revTPSS gives Ni7PtSi8 (P-1) a unit cell volume (32 atoms) of 388.2 Å³ and a volume per atom of 12.13 Å³.
PET-MAD-S 1.6+D3(BJ) (machine-learned potential) predicts that zinc tetracyanoborate (P-3m1) has a unit cell volume (19 atoms) of 286.7 Å³.
MACE-MPA-0+D3(BJ) (machine-learned potential) predicts that InAu<sub>3</sub>O<sub>6</sub> (P-1) has a unit-cell volume of 139.6 Å³ and a number of atoms in the cell of 10.
DFT-PBEsol gives anti-ThCr2Si2-type Er2BiO2 (I4/mmm) a volume of the conventional unit cell of 198.2 Å³ and a number of atoms in the cell of 10.
DFT-PBEsol gives LaScCu2O4 (C2/m) (remark: doubtful: it relaxed to a cell whose proportions differ from the given one's by over 8%) a unit-cell volume (16 atoms) of 243.9 Å³.
DFT-r2SCAN predicts that Hf2Pt3Au3 (R32) has a unit cell volume (hexagonal axes) of 418.6 Å³ and a number of atoms in the cell of 24.
DFT-HSE06 predicts that Ti<sub>3</sub>MoCo<sub>2</sub> (P4/mmm) has a conventional cell volume (6 atoms) of 82.62 Å³.
DFT-PBEsol gives U<sub>2</sub>PtC<sub>2</sub> (I4/mmm) a volume of the unit cell (10 atoms) of 150.0 Å³.
DFT-r2SCAN gives Ba<sub>6</sub>InGaO<sub>10</sub> (I-42m) a conventional cell volume of 638.8 Å³, a number of formula units Z of 2 and a volume per atom of 17.74 Å³.
DFT-r2SCAN gives PbHgSe<sub>2</sub> (P3m1) a unit cell volume (Z = 1) of 120.7 Å³.
DFT-PBE gives ScGaO3 (R32) a cell volume (hexagonal axes, Z = 6) of 331.8 Å³ and a volume per atom of 11.06 Å³.
DFT-HSE06 gives ZnIn<sub>2</sub>Se<sub>2</sub>S<sub>2</sub> (Cmm2) a unit cell volume (Z = 2) of 362.7 Å³.
DFT-PBEsol gives Sn<sub>3</sub>Ge<sub>3</sub>Se<sub>4</sub>Te<sub>2</sub> (Cm) a unit cell volume (Z = 2) of 617.5 Å³.
r2SCAN+SOC gives Zr<sub>3</sub>Ir<sub>2</sub>RhAl<sub>3</sub> (P-62m) a conventional cell volume (Z = 1) of 155.2 Å³.
DFT-r2SCAN gives MgSiF6 (P312) a conventional cell volume (Z = 3) of 254.2 Å³.
DFT-PBEsol predicts that SrCaNbZrO<sub>6</sub> (F-43m) has a unit cell volume of 534.3 Å³ and a number of formula units Z of 4.
DFT (LDA) predicts that Cd<sub>2</sub>Zn<sub>3</sub>S<sub>3</sub>Se<sub>2</sub> (R3m) has a unit-cell volume (hexagonal axes) of 659.4 Å³ and a number of formula units Z of 3.
DFT-PBEsol predicts that GeSiO<sub>4</sub> (F-43m) (remark: doubtful) has a unit-cell volume of 453.6 Å³ and a number of formula units Z of 4.
DFT (LDA) gives BiYO<sub>2</sub>Te (I4mm) a unit-cell volume (10 atoms) of 186.4 Å³ and a volume per atom of 18.64 Å³.
CHGNet 0.3.0 (machine-learned potential) predicts that CsCl-type RuSi (Pm-3m) has a unit cell volume of 25.35 Å³, a number of atoms in the cell of 2 and a volume per atom of 12.67 Å³.
DFT-r2SCAN predicts that Cs2Hg2CdSe3S (C2/m) has a conventional cell volume of 1170 Å³ and a number of formula units Z of 4.
DFT-r2SCAN predicts that Sc3SnO (Pm-3m) has a volume of the unit cell (Z = 1) of 87.05 Å³.
DFT-PBEsol gives InBPSb (Pmm2) a cell volume of 84.72 Å³, a number of atoms in the cell of 4 and a volume per atom of 21.18 Å³.
DFT-r2SCAN predicts that Co<sub>3</sub>Pt<sub>6</sub>Ni<sub>2</sub>Pd (P-1) has a unit-cell volume (12 atoms) of 165.5 Å³.
DFT-r2SCAN predicts that Fe<sub>2</sub>Ru<sub>3</sub>Ir<sub>7</sub> (Fmmm) has a unit-cell volume of 660.0 Å³ and a number of formula units Z of 4.
PET-OMat-S+D3(BJ) (machine-learned potential) predicts that Cu2BiScSe4 (Pmm2) has a unit cell volume (8 atoms) of 203.1 Å³.
DFT-r2SCAN gives Pt<sub>2</sub>Sb (I4/mmm) a unit-cell volume (Z = 2) of 116.3 Å³.
r2SCAN+U gives MgVO<sub>3</sub> (Cc) a cell volume V of 197.4 Å³, a number of formula units Z of 4 and a volume per atom of 9.870 Å³.
SG4 predicts that AgHgPS2O2 (C2) has a conventional cell volume of 275.3 Å³, a number of formula units Z of 2 and a volume per atom of 19.66 Å³.
r2SCAN+U+rVV10 predicts that CoThI<sub>6</sub> (P-1) has a volume of the conventional unit cell (Z = 1) of 344.5 Å³ and a volume per atom of 43.06 Å³.
HSE06+D3 gives Te<sub>4</sub>O<sub>6</sub>Cl<sub>3</sub>F (P1) a conventional cell volume of 280.8 Å³, a number of formula units Z of 1 and a volume per atom of 20.06 Å³.
optB88-vdW gives hexagonal graphite (C) a volume of the unit cell of 35.20 Å³ and a number of atoms in the cell of 4.